HSE06 hybrid DFT gives the V_Ni defect in orthorhombic Ba1 Ni1 O2 (space group #63) (remark: further charges may be stable) a (−2/−1) thermodynamic transition level above the valence band edge of 0.52 eV and a (−2/−1) thermodynamic transition level below the conduction band edge of 2.17 eV.
HSE06 hybrid DFT predicts that the O_i defect in monoclinic Ca2 O7 V2 (space group #12) has a (+1/+2) thermodynamic transition level above the valence band edge of 1.76 eV, a (+1/+2) thermodynamic transition level below the conduction band edge of 3.02 eV, a (0/+1) thermodynamic transition level above the valence band edge of 1.76 eV, a donor ionization energy (0/+1) of 3.02 eV, a (−2/0) thermodynamic transition level above the valence band edge of 3.08 eV and a (−2/0) thermodynamic transition level below the conduction band edge of 1.69 eV.